DFT results

DFT-PBE gives Na2Mn3F8 (R-3m) a net magnetization of 0.00 Bohr magnetons per atom.